Computed values

PBEsol gives tetragonal YTeBr [P4/nmm, #129] a unit-cell volume of 159.5 Å³ and a number of formula units Z of 2.

PBE predicts that orthorhombic Lu<sub>3</sub>Pt<sub>2</sub>PdBi<sub>3</sub> [Imm2, #44] has a unit-cell volume of 449.7 Å³ and a number of formula units Z of 2.

r2SCAN gives cubic Pd<sub>6</sub>Bi<sub>2</sub>P [Fm-3m, #225] a unit-cell volume of 639.7 Å³ and a number of atoms in the cell of 36.

HISS gives triclinic WMo<sub>4</sub>Ni [P-1, #2] a unit-cell volume of 88.34 Å³ and a number of atoms in the cell of 6.

PBE gives monoclinic Ag<sub>2</sub>Cu<sub>3</sub>InSn<sub>2</sub> [Pm, #6] a unit-cell volume (8 atoms) of 149.2 Å³ and a volume per atom of 18.66 Å³.

r2SCAN predicts that monoclinic RbCN<sub>5</sub>O<sub>3</sub> [P2<sub>1</sub>/c, #14] has a unit-cell volume (Z = 4) of 556.0 Å³.

r2SCAN gives rhombohedral NaTa<sub>3</sub>Ir<sub>3</sub>CuSn<sub>2</sub>Sb<sub>2</sub> [R3m, #160] a unit-cell volume (hexagonal axes, Z = 3) of 720.4 Å³.

BLYP gives cubic Lu<sub>3</sub>InC [Pm-3m, #221] a unit-cell volume (5 atoms) of 112.7 Å³.

r2SCAN+rVV10 gives monoclinic TlCuSc<sub>2</sub>SeS<sub>3</sub> [P2/m, #10] a unit-cell volume (Z = 2) of 336.3 Å³ and a volume per atom of 21.02 Å³.

vdW-DF3-opt2 predicts that tetragonal Pb<sub>3</sub>Si<sub>5</sub> [I-42m, #121] has a unit-cell volume of 438.3 Å³ and a number of atoms in the cell of 16.

HSE06 predicts that tetragonal Dy<sub>2</sub>CuGa [P4/mmm, #123] (remark: not the ground state) has a unit-cell volume of 88.24 Å³ and a number of atoms in the cell of 4.

r2SCAN gives tetragonal TiW<sub>2</sub>Au [P4/nmm, #129] a unit-cell volume of 263.2 Å³, a number of atoms in the cell of 16 and a volume per atom of 16.45 Å³.